First-principles data

- tetragonal Au₄TaTi (P4/mmm): r2SCAN Ti spin moment magnitude (with SOC) 0.75 μ_B, total spin moment (SOC included) 1.00 μB per formula unit